Q: What does r2SCAN+U give for BaFe(PO4)F2 (P21/c)?
A: The elastic stiffness constant C44 is 38.1 GPa, the elastic stiffness constant C55 is 48.2 GPa, the elastic stiffness constant C66 is 45.1 GPa, the elastic stiffness constant C15 is -17.5 GPa, the elastic stiffness constant C25 is -8.9 GPa and the elastic stiffness constant C35 is -5.5 GPa.